Simulation summary

r²SCAN+SOC run on AgInGeSe4 [I-4] finished: Seebeck coefficient S_a of the undoped material at 900 K = -563 μV/K, Seebeck coefficient S_c of the undoped material at 900 K = -521 μV/K
DFT-r2SCAN run on Ti5Ge3O [P6_3/mcm] finished: average Ti vibrational frequency ω_av = 241 cm-1, average Ge vibrational frequency ω_av = 195 cm-1, average O vibrational frequency ω_av = 362 cm-1